Computed values

Formula	Space group	Theory	Remark	Result
Sn2O(CN2)	Pccn	r2SCAN+SOC	-	undoped Seebeck coefficient (900 K) -103 μV/K
SnTeSe₄	No. 10	r2SCAN+SOC	The undoped crystal's own electrons and holes change the coefficient by 10 μV/K or more up to 10²⁰ per cm³ at 300 K, up to 10²⁰ at 600 K and up to 10²¹ at 900 K, and the second set's often at heavier doping and lower temperature too. Those values hang on the overlap, and on giving electrons and holes the same relaxation time. r2SCAN can close a real gap. HSE06 gives these bands a gap of 0.22 eV	undoped Seebeck coefficient (best conducting, 300 K) 62 μV/K; undoped Seebeck coefficient (best conducting, 600 K) 47 μV/K; undoped Seebeck coefficient (best conducting, 900 K) 35 μV/K; undoped Seebeck coefficient (second, 300 K) 55 μV/K; undoped Seebeck coefficient (second, 600 K) 75 μV/K; undoped Seebeck coefficient (second, 900 K) 61 μV/K
UCs₂O₄	No. 139	r2SCAN+SOC	-	undoped Seebeck coefficient (a, 900 K) 727 μV/K; undoped Seebeck coefficient (c, 900 K) 909 μV/K
ordered Ba₁.₅Ca₀.₅Ge	No. 72	HSE06+SOC	-	undoped Seebeck coefficient (300 K) -185 μV/K; undoped Seebeck coefficient (600 K) -108 μV/K; undoped Seebeck coefficient (900 K) -74 μV/K
TlGaSe2	I4/mcm	r2SCAN+SOC	The undoped crystal's own electrons and holes change the coefficient by 10 μV/K or more up to 10¹⁸ per cm³ at 600 K and up to 10¹⁹ at 900 K, and the second set's often at heavier doping and lower temperature too. Those values hang on the gap, and on giving electrons and holes the same relaxation time. r2SCAN usually makes a gap too narrow. HSE06 gives these bands a gap of 0.73 eV	undoped Seebeck coefficient (a, 300 K) 191 μV/K; undoped Seebeck coefficient (a, 600 K) 128 μV/K; undoped Seebeck coefficient (a, 900 K) 90 μV/K; undoped Seebeck coefficient (c, 300 K) -975 μV/K; undoped Seebeck coefficient (c, 600 K) -546 μV/K; undoped Seebeck coefficient (c, 900 K) -407 μV/K
GaCuOS	No. 14	r2SCAN+SOC	The undoped crystal's own electrons and holes change the coefficient by 10 μV/K or more up to 10¹⁹ per cm³ at 600 K and up to 10²⁰ at 900 K, and the second set's often at heavier doping and lower temperature too. Those values, of which some even have their sign reversed, hang on the gap, and on giving electrons and holes the same relaxation time. r2SCAN usually makes a gap too narrow. HSE06 gives these bands a gap of 1.33 eV	undoped Seebeck coefficient (third, 600 K) -160 μV/K; undoped Seebeck coefficient (third, 900 K) -94 μV/K
HfZrTiNi3PdAs4	Pm	HSE06+SOC	-	undoped Seebeck coefficient (best conducting, 300 K) 4 μV/K; undoped Seebeck coefficient (best conducting, 600 K) 16 μV/K; undoped Seebeck coefficient (best conducting, 900 K) 26 μV/K; undoped Seebeck coefficient (second, 300 K) -20 μV/K; undoped Seebeck coefficient (second, 600 K) -44 μV/K; undoped Seebeck coefficient (second, 900 K) -65 μV/K
ordered Sn₀.₂₅Ge₀.₂₅Si₀.₅	No. 122	r2SCAN+SOC	The undoped crystal's own electrons and holes change the coefficient by 10 μV/K or more up to 10¹⁹ per cm³ at 900 K, and the second set's often at heavier doping and lower temperature too. Those values hang on the gap, and on giving electrons and holes the same relaxation time. r2SCAN usually makes a gap too narrow. HSE06 gives these bands a gap of 0.97 eV	undoped Seebeck coefficient (600 K) -56 μV/K; undoped Seebeck coefficient (900 K) -51 μV/K
stannite-type InZn₂CuS₄	-	r2SCAN+SOC	The undoped crystal's own electrons and holes change the coefficient by 10 μV/K or more up to 10¹⁸ per cm³ at 900 K, and the second set's often at heavier doping and lower temperature too. Those values hang on the gap, and on giving electrons and holes the same relaxation time. r2SCAN usually makes a gap too narrow. HSE06 gives these bands a gap of 2.04 eV	undoped Seebeck coefficient (a, 900 K) -495 μV/K; undoped Seebeck coefficient (c, 900 K) -498 μV/K
ZnCu₂SiSe₂S₂	No. 42	r2SCAN+SOC	-	undoped Seebeck coefficient (a, 900 K) -321 μV/K; undoped Seebeck coefficient (b, 900 K) -545 μV/K; undoped Seebeck coefficient (c, 900 K) -500 μV/K
ScSiSe3	R-3	r2SCAN+SOC	The undoped crystal's own electrons and holes change the coefficient by 10 μV/K or more up to 10¹⁸ per cm³ at 900 K, and the second set's often at heavier doping and lower temperature too. Those values hang on the gap, and on giving electrons and holes the same relaxation time. r2SCAN usually makes a gap too narrow. HSE06 gives these bands a gap of 2.02 eV	undoped Seebeck coefficient (a, 900 K) -571 μV/K; undoped Seebeck coefficient (c, 900 K) 957 μV/K
CaAg2Te2	P-3m1	HSE06+SOC	-	undoped Seebeck coefficient (a, 900 K) -431 μV/K; undoped Seebeck coefficient (c, 900 K) -538 μV/K
Nb2Ru3Ge2	R3m	r2SCAN+SOC	The undoped crystal's own electrons and holes change the coefficient by 10 μV/K or more up to 10¹⁸ per cm³ at 300 K, up to 10¹⁹ at 600 K and up to 10²⁰ at 900 K, and the second set's often at heavier doping and lower temperature too. Those values, of which some even have their sign reversed, hang on the gap, and on giving electrons and holes the same relaxation time. HSE06 gives these bands a gap of 0.69 eV	undoped Seebeck coefficient (300 K) -184 μV/K; undoped Seebeck coefficient (600 K) -106 μV/K; undoped Seebeck coefficient (900 K) -74 μV/K
IrSi3P3	P21	r2SCAN+SOC	-	undoped Seebeck coefficient (900 K) -386 μV/K
ZrSnTe	P4/nmm	HSE06+SOC	-	undoped Seebeck coefficient (600 K) 16 μV/K; undoped Seebeck coefficient (900 K) 23 μV/K
Au2AsP2	C2/m	r2SCAN+SOC	The undoped crystal's own electrons and holes change the coefficient by 10 μV/K or more up to 10²⁰ per cm³ at 300 K, up to 10²⁰ at 600 K and up to 10²⁰ at 900 K, and the second set's often at heavier doping and lower temperature too. Those values, of which some even have their sign reversed, hang on the overlap, and on giving electrons and holes the same relaxation time. r2SCAN can close a real gap. HSE06 gives these bands no gap	undoped Seebeck coefficient (300 K) -3 μV/K; undoped Seebeck coefficient (600 K) 0 μV/K; undoped Seebeck coefficient (900 K) -3 μV/K
V₂Ba₃Se₈	No. 166	HSE06+SOC	-	undoped Seebeck coefficient (a, 900 K) 728 μV/K
ZnGeAsP	No. 24	r2SCAN+SOC	The undoped crystal's own electrons and holes change the coefficient by 10 μV/K or more up to 10¹⁸ per cm³ at 900 K, and the second set's often at heavier doping and lower temperature too. Those values hang on the gap, and on giving electrons and holes the same relaxation time. r2SCAN usually makes a gap too narrow. HSE06 gives these bands a gap of 1.60 eV	undoped Seebeck coefficient (600 K) -273 μV/K; undoped Seebeck coefficient (900 K) -164 μV/K
Ga₃CuAs₂Te₂	No. 115	r2SCAN+SOC	The undoped crystal's own electrons and holes change the coefficient by 10 μV/K or more up to 10¹⁹ per cm³ at 600 K and up to 10¹⁹ at 900 K, and the second set's often at heavier doping and lower temperature too. Those values, of which some even have their sign reversed, hang on the gap, and on giving electrons and holes the same relaxation time. r2SCAN usually makes a gap too narrow. HSE06 gives these bands a gap of 0.80 eV	undoped Seebeck coefficient (300 K) -346 μV/K; undoped Seebeck coefficient (600 K) -216 μV/K; undoped Seebeck coefficient (900 K) -172 μV/K
Sc₄C₃	No. 220	r2SCAN+SOC	The undoped crystal's own electrons and holes change the coefficient by 10 μV/K or more up to 10¹⁸ per cm³ at 600 K and up to 10¹⁹ at 900 K, and the second set's often at heavier doping and lower temperature too. Those values hang on the gap, and on giving electrons and holes the same relaxation time. r2SCAN usually makes a gap too narrow. HSE06 gives these bands a gap of 1.01 eV	undoped Seebeck coefficient (300 K) 257 μV/K; undoped Seebeck coefficient (600 K) 282 μV/K; undoped Seebeck coefficient (900 K) 268 μV/K
BiAuK₂	No. 63	r2SCAN+SOC	The undoped crystal's own electrons and holes change the coefficient by 10 μV/K or more up to 10¹⁸ per cm³ at 900 K, and the second set's often at heavier doping and lower temperature too. Those values hang on the gap, and on giving electrons and holes the same relaxation time. r2SCAN usually makes a gap too narrow. HSE06 gives these bands a gap of 1.28 eV	undoped Seebeck coefficient (600 K) -418 μV/K; undoped Seebeck coefficient (900 K) -330 μV/K
MoSeS	No. 164	r2SCAN+SOC	The undoped crystal's own electrons and holes change the coefficient by 10 μV/K or more up to 10¹⁹ per cm³ at 900 K, and the second set's often at heavier doping and lower temperature too. Those values hang on the gap, and on giving electrons and holes the same relaxation time. r2SCAN usually makes a gap too narrow. HSE06 gives these bands a gap of 1.26 eV	undoped Seebeck coefficient (a, 600 K) -76 μV/K; undoped Seebeck coefficient (a, 900 K) -43 μV/K; undoped Seebeck coefficient (c, 600 K) -713 μV/K; undoped Seebeck coefficient (c, 900 K) -567 μV/K
ZrMgN₂	No. 166	r2SCAN+SOC	-	undoped Seebeck coefficient (a, 900 K) -444 μV/K; undoped Seebeck coefficient (c, 900 K) -289 μV/K
ZrInAgS₄	No. 74	HSE06+SOC	-	undoped Seebeck coefficient (a, 900 K) -13 μV/K; undoped Seebeck coefficient (b, 900 K) -419 μV/K; undoped Seebeck coefficient (c, 900 K) -439 μV/K
InHg₂CuS₄	No. 31	r2SCAN+SOC	The undoped crystal's own electrons and holes change the coefficient by 10 μV/K or more up to 10¹⁹ per cm³ at 300 K, up to 10²⁰ at 600 K and up to 10²⁰ at 900 K, and the second set's often at heavier doping and lower temperature too. Those values, of which some even have their sign reversed, hang on the gap, and on giving electrons and holes the same relaxation time. r2SCAN usually makes a gap too narrow. HSE06 gives these bands a gap of 0.73 eV	undoped Seebeck coefficient (a, 300 K) -78 μV/K; undoped Seebeck coefficient (a, 600 K) -78 μV/K; undoped Seebeck coefficient (a, 900 K) -80 μV/K; undoped Seebeck coefficient (b, 300 K) -76 μV/K; undoped Seebeck coefficient (b, 600 K) -76 μV/K; undoped Seebeck coefficient (b, 900 K) -78 μV/K
CuYSrSe₂S	No. 63	HSE06+SOC	-	undoped Seebeck coefficient (900 K) -390 μV/K
Cd₂OS	No. 8	r2SCAN+SOC	The undoped crystal's own electrons and holes change the coefficient by 10 μV/K or more up to 10¹⁸ per cm³ at 600 K and up to 10¹⁹ at 900 K, and the second set's often at heavier doping and lower temperature too. Those values, of which some even have their sign reversed, hang on the gap, and on giving electrons and holes the same relaxation time. r2SCAN usually makes a gap too narrow. HSE06 gives these bands a gap of 1.19 eV	undoped Seebeck coefficient (300 K) -667 μV/K; undoped Seebeck coefficient (600 K) -338 μV/K; undoped Seebeck coefficient (900 K) -232 μV/K
V₃RhO₉	No. 15	r2SCAN+SOC	The undoped crystal's own electrons and holes change the coefficient by 10 μV/K or more up to 10¹⁹ per cm³ at 900 K, and the second set's often at heavier doping and lower temperature too. Those values, of which some even have their sign reversed, hang on the gap, and on giving electrons and holes the same relaxation time. r2SCAN usually makes a gap too narrow. HSE06 gives these bands a gap of 2.19 eV	undoped Seebeck coefficient (best conducting, 600 K) -533 μV/K; undoped Seebeck coefficient (best conducting, 900 K) -417 μV/K; undoped Seebeck coefficient (second, 600 K) -211 μV/K; undoped Seebeck coefficient (second, 900 K) -160 μV/K; undoped Seebeck coefficient (third, 600 K) -654 μV/K; undoped Seebeck coefficient (third, 900 K) -489 μV/K
CaP3	P-1	HSE06+SOC	-	undoped Seebeck coefficient (third, 300 K) -528 μV/K; undoped Seebeck coefficient (third, 600 K) -303 μV/K; undoped Seebeck coefficient (third, 900 K) -219 μV/K
ordered Cd₀.₅Zn₀.₅Te	No. 8	HSE06+SOC	-	undoped Seebeck coefficient (best conducting, 900 K) -666 μV/K; undoped Seebeck coefficient (second, 900 K) -564 μV/K; undoped Seebeck coefficient (third, 900 K) -592 μV/K
BaTeSe	No. 44	HSE06+SOC	-	undoped Seebeck coefficient (a, 300 K) 18 μV/K; undoped Seebeck coefficient (a, 600 K) 38 μV/K; undoped Seebeck coefficient (a, 900 K) 56 μV/K; undoped Seebeck coefficient (b, 300 K) 3 μV/K; undoped Seebeck coefficient (b, 600 K) -11 μV/K; undoped Seebeck coefficient (b, 900 K) -19 μV/K
Mo₂V₂O₁₁	No. 166	HSE06+SOC	-	undoped Seebeck coefficient (900 K) -620 μV/K